At the r²SCAN level, In3O6Sc [R-3] (with the lattice vectors of Y3ScO6) shows a mean nearest-neighbour (NN) spacing of 2.166 angstrom and a mean In-site bond distance (CN = 6) of 2.271 angstrom. At the r²SCAN level, HfCu2Zn [P63/mmc] shows a (ρλ)_max (worst transport axis) of 23.0 ×10⁻¹⁶ Ω m². According to r2SCAN+rVV10, RuAl(110) on CaO(110) (rock salt structure) (remark: this method failed a lab check: a work of adhesion's change between two substrates) has a work of interfacial separation per unit area of 1.72 J/m2, an adhesion work (no more than twice the surface energy of the metal) of 1.72 J/m2 and a contact angle of 111 °. According to r²SCAN, AlLa2Sn2 [C2/m] has an unscreened intraband plasma energy of 1.77 eV, a lowest unscreened intraband plasma energy over electric-field directions of 1.43 eV, a lowest volume plasmon energy Ep of 12.82 eV, an αs (opaque sample) of 49 %, a daylight transmittance of a 10 nm film of 26 % and an energy width ΔE of the hyperbolic window of 0.00 eV. According to r²SCAN, GaMgSScSe2Te [P1] (with the lattice vectors of MgGaAlSe2STe) has an effective mass of electrons of 0.61 mₑ. At the r2SCAN+U shifted to the HSE06 gap level, LiNiIrF6 [P42nm] shows a direct absorption edge (α = 1 μm⁻¹) of 4.44 eV, a calculated absorption threshold measured from the band-gap energy of 0.16 eV, a direct absorption edge (α = 10 μm⁻¹) of 4.80 eV, a coefficient of direct absorption for 589 nm light of 0.00 per μm and an ideal solar conversion efficiency of a 0.5 micron thick PV cell without phonon-assisted absorption of 0.0 %. According to r²SCAN, a (110) slab of CoGe4Mn9 [I222] has a WF of 4.44 eV. According to r²SCAN, AlAuHoLi [F-43m] has a closest Ho–Au contact distance of 2.87 angstrom and a closest Li–Al contact distance of 2.87 angstrom. At the r²SCAN level, Be2H8K3Na [P-3m1] shows a number of electrons in occupied 3p states per K atom of 6.0, a VBM-referenced center of mass of the occupied K 3p partial DOS of -12.39 eV, a number of electrons in occupied 1s states per H atom of 1.2 and a VBM-referenced center of mass of the occupied H 1s partial DOS of -1.43 eV. At the GGA-PBEsol level, BaCdOSe [P63mc] shows a C33 of 59.03 GPa, a C44 of 22.59 GPa, a νH of 0.321, a vL (polycrystal) of 3.684 km s⁻¹, a shear sound speed (polycrystalline) of 1.892 km s⁻¹ and a Debye temperature derived from elastic moduli of 216.7 K. According to r2SCAN+rVV10, P-6m2 MoP(10-10) on 4H SiC(10-10) (remark: this method failed a lab check: work of separation) has an interface separation energy of 3.14 J/m2. According to r2SCAN+rVV10, C14H14O6 [P-1] has an E_hull of 226 meV/atom, a cohesive energy Ec of 5.00 eV atom⁻¹ and a mass density of 1.53 g/cm3. At the r²SCAN level, Gd2O9W2 [P21/c] shows a number of electrons in occupied 2p states per O atom of 4.8 and a VBM-referenced center of mass of the occupied O 2p partial DOS of -2.37 eV. According to GGA-PBEsol, a (0001) slab of Rh2Sc3 [P-3m1] (d_slab = 16.6 Å) has a DOS near EF (about ±0.2 eV) of 0.759 states/eV per atom. At the r²SCAN level, BFN2Sr2 [Pnma] shows a mass density of 3.94 g/cm3, an energy relative to competing phases of -18 meV/atom and a cohesive energy Ec of 5.42 eV atom⁻¹. In experiments on BFN2Sr2 (orthorhombic), the density is 3.933 g/cm³ (X-ray density). According to r2SCAN+U+rVV10, Br4MnNa [C2/c] has a ΔEf of -1.17 eV atom⁻¹. According to r2SCAN+U+rVV10, a (10-14) slab of BiI3-type Cl3Fe (Cl-terminated, with FeCl2 beneath) has a height of occupied surface states above the valence-band maximum (VBM) of 0.19 eV and an isotropic surface stress f (tensile positive) of -0.1 N/m. At the r2SCAN+U+rVV10 level, C8H18Cl3FeN2O6 [C2] shows a principal EFG component Vzz at the N site of -2.40 ×10²¹ V/m², an asymmetry parameter of the electric field gradient at N of 0.07, an abs(CQ) for N of 1.19 MHz, a highest-frequency N NQR line of 0.911 MHz, a principal EFG component Vzz at the Fe site of 1.96 ×10²¹ V/m² and an asymmetry parameter of the electric field gradient at Fe of 0.94. At the r2SCAN+U shifted to the HSE06 gap level, LiMn2O6Ti [P1] shows a calculated absorption threshold measured from the band-gap energy of 0.41 eV, a direct absorption edge (α = 10 μm⁻¹) of 2.51 eV, a coefficient of direct absorption for 589 nm light of 3.1 per μm and an ideal solar conversion efficiency of a 0.5 micron thick PV cell without phonon-assisted absorption of 17.9 %. At the r2SCAN with HSE06 band edges level, a chromium dopant on a strontium site in Ba2O3Sr [Immm] shows a (4+/3+) thermodynamic transition level below the conduction band edge of 3.29 eV, a (3+/2+) thermodynamic transition level above the valence band edge of 1.31 eV, a (3+/2+) thermodynamic transition level below the conduction band edge of 2.23 eV, a (2+/+) thermodynamic transition level above the valence band edge of 2.36 eV and a (2+/+) thermodynamic transition level below the conduction band edge of 1.18 eV. According to r2SCAN with HSE06 band edges, N on O's site in Bi2W2O9 [Pbcn] (site 8d at 0.09 0.47 0.99, in the growth that favours it most) has a formation energy with the Fermi level at midgap of 2.70 eV. At the r²SCAN level, tetragonal scheelite LuNbO4 shows a hole polaron coupling constant (Froehlich alpha) of 4.12, a polaronic binding energy of a hole of 279 meV, a hole polaron effective mass of 7.2 mₑ and an average longitudinal optical (LO) phonon energy of 64 meV. At the HSE level, BrClCr2Se2 [Pmm2] shows a calculated minimum direct band gap of 1.13 eV. At the r2SCAN+rVV10 level, orthorhombic Na2PtO2(010) with a tetragonal NbTe4(100) overlayer (remark: this method failed a lab check: work of separation) shows an interface separation energy of 0.670 J/m2.